## trigonal ScAl₂Se₄ (space group P-3m1), scheme: MBD-FI, parts: layers
HSE06+TS (on r2SCAN+rVV10's structures) results
exfoliation energy in HSE06+TS: 21.8 meV/Å²